Calculations on Ca4Ag2AuIn (R-3m) with DFT (r2SCAN) yield a first-neighbor distance r(Ca–Au) of 3.07 Å, a first-neighbor distance r(Ca–Ag) of 3.12 Å and a first-neighbor distance r(Ca–In) of 3.25 Å.

Calculations on RuRhZnSb (F-43m) with DFT (r2SCAN) yield a first-neighbor distance r(Rh–Zn) of 2.69 Å, a first-neighbor distance r(Ru–Sb) of 2.69 Å and a first-neighbor distance r(Ru–Zn) of 2.69 Å.